We ran r²SCAN+rVV10 on BaScSe3 (space group C2/m) and found that its bulk over shear modulus is 2.00, its longitudinal sound speed is 3.64 km/s, its transverse sound speed is 1.99 km/s, its mean sound speed is 2.22 km/s, its Debye temperature is 215 K and its minimum lattice thermal conductivity is 0.45 W/(m K).

When BaCoF4 (space group I4/mcm) is calculated with r²SCAN+U, the mean Bader basin volume (Ba) is 23.4 Å³, the mean Bader basin volume (Co) is 12.0 Å³ and the mean Bader basin volume (F) is 15.8 Å³.

We ran r2SCAN on Ti5Fe3 (space group P4/mmm) and found that its mean field temperature is 54 K and its Curie Weiss temperature is 54 K.

We ran HSE06 on AgRuO4 (space group I41/a) and found that its computed band gap is 0.8 eV.

When BaCo(SeO3)2 (space group C2/c) is calculated with r²SCAN+U, the electron density of states mass is 5.6 m_e, the effective density of conduction states at 300 K is 3.3e+20 per cm³, the distance to the next conduction band of its spin is 0.00 eV, the hole mass is 31 m_e, the hole density of states mass is 13 m_e and the effective density of valence states at 300 K is 1.2e+21 per cm³.

When C12H8Br2FeN4 (space group Pnnm) is calculated with r²SCAN+rVV10 shifted to the HSE06 gap, the refractive index at long wavelengths is 1.83, the electronic permittivity is 3.34, the refractive index at 589 nm is 1.92, the birefringence at long wavelengths is 0.360, the birefringence at 589 nm is 0.471 and the onset of direct absorption at 1 per μm is 2.64 eV.

When Sc6Zr2N (space group C2/c) is calculated with r2SCAN, the bulk modulus is 75 GPa.

When cubic Ar(110)/orthorhombic Y3TaO7(100), lattice match 3 is calculated with r²SCAN+rVV10, the work of separation is 0.185 J/m², the shortest distance across is 3.12 Å and the interface dipole is -0.373 eV.

We ran r²SCAN+rVV10 on body-centered cubic Na(100)/inverse perovskite Ti3AlN(100) and found that its work of separation is 0.949 J/m², its shortest distance across is 3.30 Å and its contact potential is -1.48 eV.

When LaY15O24 (space group C2) is calculated with r2SCAN, the electron density of states mass is 0.59 m_e, the effective density of conduction states at 300 K is 1.1e+19 per cm³, the distance to the next conduction band is 0.53 eV, the hole mass is 5.8 m_e, the hole density of states mass is 8.3 m_e and the effective density of valence states at 300 K is 6e+20 per cm³.

We ran r2SCAN on BaRhIn3 (space group Pnma) and found that its field gradient Vzz (Ba) is 8.93 ×10²¹ V/m², its field gradient's asymmetry (Ba) is 0.00, its quadrupole coupling size (Ba) is 51.0 MHz, its highest NQR line (Ba) is 25.5 MHz, its field gradient Vzz (Rh) is 0.51 ×10²¹ V/m² and its field gradient's asymmetry (Rh) is 0.90.

When La2Y4Ge3O2 (space group I4/mmm) is calculated with r2SCAN, the field gradient Vzz (La) is -4.08 ×10²¹ V/m², the field gradient's asymmetry (La) is 0.00, the quadrupole coupling size (La) is 20.3 MHz, the highest NQR line (La) is 4.36 MHz, the field gradient Vzz (Y) is -6.53 ×10²¹ V/m² and the field gradient's asymmetry (Y) is 0.04.

When ZrRu2RhB (space group P4/mmm) is calculated with r2SCAN, the reflectance (450 nm) is 56 %, the reflectance (550 nm) is 48 %, the reflectance (633 nm) is 47 % and the reflectance (650 nm) is 46 %.

When a vacant F site (Va_F) in Mg2(BO3)F (space group Pnma) is calculated with r²SCAN with HSE06 band edges (remark: further charges may be stable), the transition level above valence band (+1/0) is 4.22 eV, the transition level below conduction band (+1/0) is 2.32 eV, the transition level above valence band (0/-1) is 5.20 eV and the transition level below conduction band (0/-1) is 1.34 eV.

When MoMnIr2 (space group P4/mmm) is calculated with r²SCAN + SOC, the spin magnetisation is 0.29 T.

When YMnW2O8 (space group P-1) is calculated with r²SCAN+U, the shear modulus is 52.1 GPa, the Young's modulus is 139 GPa, the Poisson ratio is 0.33, the density is 7.29 g/cm³, the hydrostatic bulk modulus is 134 GPa and the universal anisotropy index is 0.62.